| Formula | Symmetry | Theory | Result |
|---|---|---|---|
| Al1 O8 Rb1 Se2 | P-3m1, #164 | r2SCAN | mean Bader basin volume (Rb) 26.3 Å³; mean Bader basin volume (Al) 3.2 Å³; mean Bader basin volume (Se) 8.2 Å³; mean Bader basin volume (O) 16.6 Å³ |
| Ag1 As4 Ba3 | Immm, #71 | r2SCAN+rVV10 | mean Bader basin volume (Ba) 29.7 Å³; mean Bader basin volume (Ag) 26.5 Å³; mean Bader basin volume (As) 34.0 Å³ |